Calculated properties

## magnesium palladium phosphide Mg2Pd5P (Pbam, No. 55)
r²SCAN results
density of states at the Fermi energy: 0.36 per eV per atom

## krypton (Fm-3m, No. 225), +2% biaxial strain in the (111) plane
PBEsol+D3(BJ)+SOC results
remark: doubtful
directional harmonic mean hole mass ⟨1/mh*⟩⁻¹: 2.763 mₑ

## zinc tungsten nitride ZnWN2 (P6_3mc, No. 186)
r²SCAN results
dν/dP of the highest-wavenumber mode: 4.8 cm-1/GPa
Grüneisen constant of the highest-frequency vibration: 1.48
lowest mode gamma of vibrations at 50 cm-1 or higher: -3.4
bulk modulus: 268 GPa

## Al5N2P3 (R3m, No. 160), -2.4% uniaxial strain along [11-20]
PBEsol results
minimum optical phonon frequency ω_min at the Γ point (imaginary modes negative): 66.31 cm^-1

## iron nickel arsenide FeNiAs (Pm, No. 6)
r²SCAN results
number of electrons in occupied 3d states per Fe atom: 6.7
normalized first moment of the occupied Fe 3d projected density of states about EF: -3.05 eV
number of electrons in occupied 3d states per Ni atom: 8.9
normalized first moment of the occupied Ni 3d projected density of states about EF: -2.45 eV
number of electrons in occupied 4s states per As atom: 1.6
normalized first moment of the occupied As 4s projected density of states about EF: -12.82 eV

## NaAg2ThCl8 (P2/m)
HSE06 results
calculated min. direct gap: 0.37 eV
calculated SOC-corrected band gap: 0.31 eV

## CuSnN2H12O6 (P-1, No. 2)
r²SCAN+rVV10 results
magnitude of the spin contribution to the copper magnetic moment in the presence of SOC: 0.67 μB

## Ti-Nb-Cu compound TiNb2Cu (P4mm, No. 99)
PET-OMat-S (machine-learned potential) results
E_form: 0.0 eV atom⁻¹

## magnesium zinc chloride Mg2ZnCl6 (P-31m, No. 162)
r²SCAN+rVV10 results
electron DOS mass mde: 0.52 mₑ
effective density of states for electrons at T = 300 K: 9.4e+18 cm⁻³
energy distance from the lowest conduction band to the next: 1.68 eV
effective hole mass: 2.9 mₑ
density of states effective mass of holes: 8.7 mₑ
NV (300 K): 6.4e+20 cm⁻³

## TaPd3 on 4H-SiC(000-1)
r²SCAN with HSE06 band edges results
remark: this method failed its lab check
ΦBn: 1.20 eV
ΦBp: 1.94 eV

## Cd4SbPBr2 (Pc, No. 7)
r²SCAN+rVV10 results
D_calc: 5.03 g/cm^3
energy above the lowest-energy combination of other phases: 66 meV per atom
cohesive energy of the solid: 2.23 eV atom⁻¹

## sodium cerium tin sulfide Na4Ce3SnS8 (R-3m, No. 166)
r²SCAN results
plasma frequency: 0.27 eV
rms band velocity at the Fermi level: 0.21 ×10⁵ m/s
product of resistivity and mean free path: 277 ×10⁻¹⁶ Ω m²
plasma frequency along the direction where it is lowest: 0.13 eV
maximum plasma frequency: 0.32 eV
ρλ product along the best axis: 195 ×10⁻¹⁶ Ω m²

## magnesium rhodium indium boride Mg2Rh4In2B (I4/mmm, No. 139)
r²SCAN results
mean Bader basin volume V_Bader of Mg: 5.3 Å^3
mean Bader basin volume V_Bader of Rh: 20.3 Å^3
mean Bader basin volume V_Bader of In: 17.8 Å^3
mean Bader basin volume V_Bader of B: 8.5 Å^3

## lead tetroxide (Pbam, No. 55), free carriers (electrons)
HSE06 + spin-orbit coupling results
Seebeck coefficient at 600 K and a carrier concentration of 1e+18 cm⁻³: -558 μV K⁻¹
Seebeck coefficient at 600 K and a carrier concentration of 1e+19 cm⁻³: -361 μV K⁻¹
Seebeck coefficient at 600 K and a carrier concentration of 1e+20 cm⁻³: -177 μV K⁻¹
Seebeck coefficient at 600 K and a carrier concentration of 1e+21 cm⁻³: -56 μV K⁻¹

## Ti-Ta-Ru-Al compound TiTaRuAl3 (Amm2, No. 38)
r²SCAN results
cell volume per atom: 15 Å^3/atom

## Na2Ti4O9 (C2/m), double counting: following, bands: pbesol, kelvin: 600
PBEsol+DMFT at 600 K with no U on the anions results
smaller of the magnetic-ion shares of the valence and conduction band edge states in DMFT, taken as 0 when no gap exists or a wide band sets it: 0.00 %

## NiZn15 (P-6m2)
r²SCAN results
remark: metallic, and in good metals electrons carry most of the heat
B/G ratio: 2.04
longitudinal wave velocity: 4.68 km s⁻¹
transverse wave speed cT: 2.55 km s⁻¹
Debye velocity: 2.84 km s⁻¹
Debye temperature: 354 K
amorphous limit of the lattice thermal conductivity: 0.95 W/m·K

## Fe-Cu-Zn compound FeCu2Zn4 (I4/mmm, No. 139)
LDA results
remark: doubtful: the run may have ended in a false, metastable or unconverged electronic or spin state
net magnetization: 0.0 μ_B/atom

## barium dysprosium copper telluride BaDyCuTe3 (Cmcm, No. 63)
r²SCAN+rVV10 results
C11: 87.9 GPa
C12: 31.1 GPa
C13: 17.3 GPa
C22: 59.5 GPa
C23: 26.7 GPa
C33: 88.0 GPa

## PtS2Cl2 (C2/m, No. 12)
r²SCAN+rVV10 results
density of states effective mass of holes: 1.6 mₑ
NV (300 K): 5.3e+19 cm⁻³
valence-band separation Ev1 − Ev2: 0.19 eV

## C14H14CoN2O8 (P-1, No. 2)
r²SCAN+rVV10 results
C45: -8.6 GPa
C46: 2.5 GPa
C56: -1.3 GPa

## barium cobalt nitride BaCoN (Pnma, No. 62)
r²SCAN results
distance to the convex hull: 0.0 meV per atom
cohesive energy of the solid: 4.40 eV atom⁻¹
D_calc: 5.62 g/cm^3

## Ir-Pt-Al compound IrPt2Al4 (C2/m, No. 12)
PBEsol results
calculated E_gap: 0.0 eV

## Mn-Co compound MnCo7 (Fm-3m, No. 225), +1% biaxial strain in the (001) plane
PBEsol+DMFT results
max. long-lived d moment (PM state): 2.240 μB
maximum equal-time d-shell moment: 2.847 μB